Computed values

| Formula | Space group | Method | Result |
|---|---|---|---|
| α-Sn | Fd-3m | revPBE | unit cell volume (8 atoms) 300.6 Å³ |
| strontium orthotellurate | R-3, rhombohedral | r²SCAN | unit cell volume (hexagonal axes) 449.9 Å³; number of formula units Z 3 |